Calculated properties

formula & space group & functional & distance to the next valence band [eV] \\
\hline
LiScSi$_2$O$_6$ & P2$_1$/c, no. 14 & r2SCAN & 0.00 \\
ordered Ba$_{0.5}$Ca$_{0.5}$Se & P4/nmm, no. 129 & r2SCAN+rVV10 & 0.00 \\
CaPd(PO$_4$)$_2$ & P-3, no. 147 & r2SCAN & 0.18 \\
NaLi$_2$RhH$_6$ & P-3m1, no. 164 & r2SCAN & 0.00 \\
BaAg$_2$GeTeS$_3$ & P1, no. 1 & r2SCAN+rVV10 & 1.32 \\
Sr$_2$BiRhO$_6$ & C2/m, no. 12 & r2SCAN & 0.29 \\
Cs$_2$HoYSe$_4$ & P2/m, no. 10 & r2SCAN+rVV10 & 0.00 \\
Cs$_3$BiO$_3$ & P2$_1$3, no. 198 & r2SCAN+rVV10 & 0.00 \\